First-principles data

formula	space group	method	modulus of rigidity (G) [GPa]	elastic modulus (E) [GPa]
CdGa4As4S	R3m	r2SCAN+rVV10	40	100